Calculated properties

DFT (r2SCAN) run on Ca-Pd-Pt compound Ca3Pd8Pt (R-3m, No. 166) finished: E above hull = 0.0 meV/atom, cohesive energy = 4.34 eV per atom, D(E_F) = 0.68 per eV per atom, γ_bare = 19.2 mJ/(mol K²), density = 8.84 g/cm³, formation energy with SOC = -0.607 eV per atom
r²SCAN+rVV10 run on Ba5OSe4 (I4, No. 79) finished: phonon entropy at 50 K = 83 J/(mol K), phonon entropy at 100 K = 200 J/(mol K), phonon entropy at 200 K = 353 J/(mol K), phonon entropy at 298 K = 449 J/(mol K), phonon entropy at 600 K = 621 J/(mol K), phonon entropy at 1000 K = 748 J/(mol K)